Computed values

When ordered LiIn$_{0.125}$Ga$_{0.875}$Te$_2$ (space group P$\bar{4}$, no. 81) is calculated with r²SCAN+rVV10 with the gap of HSE06, with independent particles, the extinction coefficient κ of the film at a wavelength of 248 nm is 1.59 and the thin-film refractive index (n) at λ = 248 nm is 2.79. When Ir1 O4 Sc1 (space group P2$_1$/c, no. 14) is calculated with r²SCAN with the gap of HSE06, with independent particles, the extinction coefficient κ of the film at a wavelength of 248 nm is 0.93 and the thin-film refractive index (n) at λ = 248 nm is 2.01.